compound & system & method & ZPL for capture of a valence-band hole (initial charge state -1) [eV] & Franck-Condon shift dFC for capture of a hole by a center of charge -1 [eV] & average phonon energy ⟨ħω⟩ for hole trapping at a defect of charge -1 [meV] & lower bound on the HR factor for hole capture at charge -1 & classical energy barrier for hole capture by multiphonon emission at charge -1 [eV] & emission peak energy for radiative hole capture in charge state -1 [eV] \\
\hline
trigonal SbI3 & Cr_Sb & r2SCAN+rVV10 with HSE06 band edges & 1.44 & 0.58 & 11 & 53.9 & 0.31 & 0.86 \\